First-principles data

We ran r²SCAN+rVV10, for the best-conducting or the mean polarisation on LiSrPo3 [Cmcm] and found that its lowest plasmon energy for the electric field along the most conductive direction or averaged over directions is 2.71 eV.